According to TASK, Ti2CoAl5 (space group P4/mmm) (remark: doubtful: the run may have ended in a false, metastable or unconverged electronic or spin state; another spin order may be lower) has a total magnetic moment of 1.50 μB per formula unit. According to r²SCAN+rVV10+SOC, VWSe2Te2 (space group P-6m2) (remark: another spin order may be lower) has a magnetic moment of 1.00 μB per formula unit. According to DFT-r2SCAN, dimagnesium titanate (Mg2TiO4) (space group Cmmm) has a net moment per formula unit of 0.00 μB. At the DFT-r2SCAN level, SnNi5 (space group P-62m) (remark: another spin order may be lower) shows a total spin moment of 1.65 μB/formula unit. According to DFT-r2SCAN, FePt4Zn (space group P4/mmm) (remark: another spin order may be lower) has a total magnetic moment of 4.05 μB/formula unit. At the DFT-PBE level, Sb2O3 (space group P3) shows a total spin moment per formula unit of 0.00 μB. According to DFT-r2SCAN, La4Ni3O8 (space group I4/mmm) (remark: other calculations of this phase find no net moment) has a magnetic moment of 2.00 μB/formula unit. According to r²SCAN+U, CoScO3 perovskite has a net magnetic moment of 0.00 μB per formula unit. At the r²SCAN+rVV10 level, Hf2GaN (space group P6_3/mmc) shows a M_tot per f.u. of 0.00 μ_B. According to WC, MoRh2Al (space group I4/mmm) has a net moment of 0.00 μB/formula unit. At the DFT-r2SCAN level, Cs2Ag3ZrF12 (space group R-3m) shows a magnetic moment of 1.00 μB per formula unit. At the MGGAC level, Li2CrBr4 (space group C2/m) shows a magnetic moment of 0.00 μB/formula unit. At the r²SCAN+rVV10 level, Nb2TeSe3I4 (space group Pc) shows a magnetic moment of 0.00 μB per formula unit. At the r²SCAN+rVV10 level, NaCl-type rubidium bromide shows a magnetic moment per formula unit of 0.00 μB. At the HSEsol level, Ba8Bi15PO48 (space group P312) shows a magnetic moment of 0.00 μB per formula unit. According to DFT-r2SCAN, Cu7TiTa7TcN16 (space group C2/m) has a total spin moment of 0.00 μB per formula unit. At the DFT-r2SCAN level, CoPd2Ni (space group Pmmm) (remark: another spin order may be lower) shows a magnetic moment of 3.50 μB per formula unit. According to r²SCAN+rVV10, CaEuP2 (space group P-62m) (remark: the magnetic order is undecided) has a total spin moment of 6.97 μB/formula unit. At the DFT-r2SCAN level, LiNi8Ga3O16 (space group Pm) shows a net magnetic moment of 6.00 μB/formula unit. At the r²SCAN+rVV10 level, CuTeCl (space group C2) shows a magnetic moment per formula unit of 0.00 μB. According to DFT-r2SCAN, Pb2FeCl2F4 (space group I4/mmm) has a magnetic moment of 0.00 μB/formula unit. According to DFT-r2SCAN, Sc2CSb (space group R-3m) has a total magnetic moment per formula unit of 0.00 μB. According to DFT-PBE, Na3(BF4)I2 (space group Cmc2_1) has a net moment of 0.00 μB/formula unit. At the DFT-HSE06 level, Sc4IrAu (space group P4/mmm) (remark: doubtful; another spin order may be lower) shows a net moment per formula unit of 1.21 μB.